Simulation summary

Formula; Space group; Case; Theory; Remark; Result; measured
RhPdAs (rhodium palladium arsenide); #189; -1% uniaxial strain along [0001]; PET-OMAD-S (machine-learned potential); -; volume 15 Å³/atom; -
Gd2Ni17; P63/mmc; -; DFT (r2SCAN); -; net moment 0.3 μB/atom; saturation moment per atom = 0.463 μB
perovskite BaZrS3; Pnma; Pr on Ba's site; r²SCAN+rVV10 with HSE06 band edges; 4f levels left out; "transition level above valence band (+1/0) 1.81 eV; transition level below conduction band (+1/0) 0.00 eV"; -
Mn2FeB2 (manganese iron boride); #127; (201) face; DFT (r2SCAN); -; surface energy 2.6 J/m2; -
Al2Te5 (aluminum telluride); #36; -; hybrid DFT (HSE06); -; computed smallest direct gap 1.740 eV; -
tungstenite (WS2); #194; -; r²SCAN+rVV10; -; "field gradient Vzz (W) -17.6 ×10²¹ V/m²; field gradient's asymmetry (W) 0.00; field gradient Vzz (S) -4.70 ×10²¹ V/m²; field gradient's asymmetry (S) 0.00; quadrupole coupling size (S) 7.88 MHz; highest NQR line (S) 3.94 MHz"; -
ScInSeTe2; #166; on the lattice of BiScSeTe2; r²SCAN+rVV10; without LO-TO splitting; top optical phonon 244 cm-1; -
Hf3FeB7 (hafnium iron boride); #63; -; DFT (r2SCAN); -; states at the Fermi level 0.27 per eV per atom; -
orthorhombic Sb2Se3; #62; V_Se defect, site 4c at 0.24 0.25 0.23, in the growth that favours it most; r²SCAN+rVV10 with HSE06 band edges; "further charges may be stable; The perfect crystal gains by a distortion that a defect or a carrier set off in another calculation, so it is probably unstable at 0 K, and these numbers are for the undistorted form; From another starting structure this defect rearranged the whole cell, so a lower form exists, its energies are upper limits, and its levels may be wrong"; formation energy with Fermi level in mid gap 0.38 eV; -
α-SnWO4; -; +3.6% shear strain between [010] and [001]; DFT (r2SCAN); -; mean electron mass 2.64 m_e; -
ordered Mg0.5Cd0.5Te; #156; F_Te defect, site 1b at 1/3 2/3 0.12, in the growth that favours it most; r²SCAN+rVV10 with HSE06 band edges; -; "formation energy with Fermi level at valence band top (charge +1) 0.69 eV; formation energy with Fermi level at valence band top (charge 0) 2.56 eV; formation energy with Fermi level at valence band top (charge -1) 3.83 eV"; -
CoFe2PaO6 (cobalt iron protactinium oxide); #7; -; r²SCAN+U; -; "energy above hull 97 meV/atom; density 7.36 g/cm³; formation energy with spin-orbit coupling -2.285 eV/atom"; -
Ca2NI; #194; +2% biaxial strain in the (10-10) plane; DFT (PBEsol); -; computed smallest direct gap 2.266 eV; -
AgLi2GeF8; #65; -; DFT (r2SCAN); -; mean electron mass 25.00 m_e; -
amorphous Sn46In27Hf16Ga11 oxide; -; -; r²SCAN+rVV10; a learned potential made the glass; "harmonic heat capacity (100 K) 0.151 J/(g K); harmonic heat capacity (150 K) 0.224 J/(g K); harmonic heat capacity (200 K) 0.281 J/(g K); harmonic heat capacity (250 K) 0.323 J/(g K); harmonic heat capacity (300 K) 0.354 J/(g K); harmonic heat capacity (400 K) 0.394 J/(g K)"; -
NaMg2AlF8 (sodium magnesium aluminum fluoride); #65; -; DFT (r2SCAN); -; distance to the next valence band 0.05 eV; -
AuSbAs; P213; -; DFT (r2SCAN); -; density of states within about 0.4 eV of the Fermi level 0.387 states/eV per atom; -
MgP2 (magnesium phosphide); #33; -; DFT (r2SCAN); -; energy of formation -0.5 eV/atom; -
C26H32N2O8; #2; -; hybrid DFT (HSE06); -; computed band gap 4.2 eV; -
CdIn2Cl4 (cadmium indium chloride); #55; -; hybrid DFT (HSE06); -; computed band gap 2.2 eV; -
Ba3Ni4Ga4 intermetallic; #217; -; DFT (r2SCAN); -; energy of formation -0.3 eV/atom; -
La2Pt3AlSn4 intermetallic; #115; -; DFT (r2SCAN); -; "field gradient Vzz (La) 6.77 ×10²¹ V/m²; field gradient's asymmetry (La) 0.23; quadrupole coupling size (La) 33.7 MHz; highest NQR line (La) 7.19 MHz; field gradient Vzz (Al) -2.17 ×10²¹ V/m²; field gradient's asymmetry (Al) 0.00"; -
CaAu2GaGe; P4/nmm; -; DFT (r2SCAN); -; "elastic constant (C11) 121 GPa; elastic constant (C12) 52.9 GPa; elastic constant (C13) 79.5 GPa; elastic constant (C33) 127 GPa; elastic constant (C44) 26.1 GPa; elastic constant (C66) 17.8 GPa"; -
YSi2TaO8; I-4m2; -; evGW0@PBEsol; -; computed band gap 5.8 eV; -
Mg3Ni2Si4 (magnesium nickel silicide); #12; -; DFT (r2SCAN); -; "mean Bader basin volume (Mg) 6.0 Å³; mean Bader basin volume (Ni) 16.5 Å³; mean Bader basin volume (Si) 22.0 Å³"; -
Ba4SrCaO6 (barium strontium calcium oxide); #12; -; rigid-ion Morse (force field); -; "shear modulus (Hill average) 34.29 GPa; Young's modulus (Hill average) 87.45 GPa; highest zone-centre vibration of the computed cell 457.1 cm⁻¹; Poisson's ratio (Hill average) 0.275; longitudinal speed of sound in a polycrystal 4.413 km/s; transverse speed of sound in a polycrystal 2.458 km/s"; -
1L-PtSSe/1L-GeI2; -; -; r²SCAN+rVV10 with HSE06 band edges; this method failed a lab check: barrier for holes; hole barrier from the lower sheet into the upper -0.283 eV; -
SrRu3O9 (strontium ruthenium oxide); #11; (010) face, SrO3 termination above 3 O and, on the other side, 3 O termination above 3 Ru; DFT (r2SCAN); -; "mean surface energy 0.91 J/m²; mean tensile surface stress averaged over directions 1.0 N/m"; -
rhombohedral BaTiO3(11-20) on a tetragonal Bi2O2Se(103) substrate; -; -; r²SCAN+rVV10 with HSE06 band edges; -; valence offset (film less substrate) -1.82 eV; -
Ge–Te–S glass (40 at.% Ge, 53 at.% Te and 7 at.% S); -; -; r²SCAN+rVV10; a learned potential made the glass; density 5.26 g/cm³; -
Fd-3m MgSc2S4(110) on P-4m2 CdZnTe2(100) [zincblende (110)]; -; -; r²SCAN+rVV10; -; "work of separation 0.508 J/m²; shortest distance across 2.30 Å; interface dipole -0.504 eV"; -
Ba2LaRhO6 (barium lanthanum rhodium oxide); #225; (110) face, 6.0 Å film; DFT (PBEsol); -; surface electron affinity 3.4 eV; -